We ran r2SCAN on Ba2Ag3AuIn4 in P-4m2 and found that its avg. Bader vol. (Ba) is 28.4 Å3, its avg. Bader vol. (Ag) is 26.4 Å3, its avg. Bader vol. (Au) is 28.9 Å3 and its avg. Bader vol. (In) is 26.0 Å3. When dimagnesium titanate in P-3m1 is calculated with HSE06, the calculated Eg is 6.13 eV. We ran r2SCAN on LiNi3Zn2 in P-3m1 and found that its bulk modulus is 142 GPa. We ran r²SCAN+U on K3ZnMn2F9 in P-3m1 and found that its E above hull is 2 meV per atom and its density ρ is 3.61 g cm⁻³. When Cr4V2O9 in P-3c1 is calculated with r²SCAN+U, the ω_max is 705 cm-1, the centroid of the phonon DOS is 407 cm-1, the Debye temperature ΘD based on the mean phonon frequency ⟨ω⟩ is 780 K, the width of the widest forbidden frequency range between phonon bands is 0 cm-1, the zero-point vibrational energy is 75.6 meV per atom and the specific heat capacity at constant volume cV (T = 298 K) is 0.596 J/g·K. When Te vacancy in Zn2MoO4(TeO3) in P21 (in the growth that favours it most) is calculated with r²SCAN with HSE06 band edges (remark: further charges may be stable), the formation energy (charge +2, Fermi level at VBM) is 2.77 eV, the formation energy (charge +1, Fermi level at VBM) is 3.12 eV, the formation energy (charge 0, Fermi level at VBM) is 4.81 eV, the formation energy (charge -1, Fermi level at VBM) is 7.45 eV, the formation energy (charge -2, Fermi level at VBM) is 10.10 eV and the formation energy (charge -3, Fermi level at VBM) is 13.46 eV. We ran r2SCAN on nickel(II) selenite in Pnma (biaxial ε∥ = -1.5%, (001) plane) (remark: not the ground state) and found that its largest single-site spin moment (m_max) is 1.699 μB, its E(ε) − E(0) is 2.969 meV per atom and its mean in-plane stress σ∥ (positive = tensile) is -2.954 GPa. As measured, unstrained NiSeO3 (perovskite, Pnma) has an ordered moment of 2.11 μB (for Ni, 2.3 K, neutron powder diffraction). When C8H10CoN4O6S2 in P-1 is calculated with r²SCAN+rVV10, the specific heat capacity at constant volume cV (T = 298 K) is 0.897 J/g·K. We ran HSE06 on a random alloy of Y0.5Sc1.5O3 in Ia-3 and found that its calculated electronic band gap Eg with SOC included is 5.75 eV and its calculated minimum direct band gap is 5.77 eV. When Zr2CoIr3Si4 in P-4m2 is calculated with r2SCAN, the lightness (L*) is 77, the redness (a*) is 2, the b* coordinate in CIELAB colour space is 0.00 and the CIELAB chroma is 2. We ran r2SCAN on ScHf3V8 in Cm and found that its D(EF) is 1.15 per eV per atom. We ran mBEEF on Nb2V2W3 in Cm (remark: doubtful: it includes the strain energy of another functional's geometry) and found that its energy relative to the composition-weighted average of V4W3 and Nb4W3 in their R-3m forms is 39.37 meV per atom. We ran HLE17 on Bi2Sb2SeTe5 in C2/m and found that its direction-averaged hole mass mh (harmonic mean) is 0.206 m₀. We ran r2SCAN on Gd5In3O in I4/mcm and found that its avg. Bader vol. (Gd) is 21.6 Å3, its avg. Bader vol. (In) is 40.3 Å3 and its avg. Bader vol. (O) is 13.7 Å3. We ran PBEsol on MgMoN2 in P63/mmc and found that its direction-averaged hole mass mh (harmonic mean) is 0.408 m₀. We ran Boltzmann equation in r²SCAN+rVV10 on CdZnSb4 in P4_1 (temperature: 300) and found that its average κL at 300 K (BTE, r2SCAN) is 3.79 W/(m K), its lowest principal lattice thermal conductivity at 300 K from the phonon Boltzmann equation with r2SCAN force constants is 3.11 W/(m K), its r2SCAN Boltzmann-transport lattice thermal conductivity anisotropy (highest/lowest direction) at 300 K is 1.32, its mean phonon Γ/ω at 300 K (r2SCAN BTE) is 1.45 % and its fraction of the phonon thermal conductivity carried by interband tunneling at 300 K (r2SCAN BTE) is 2.29 %.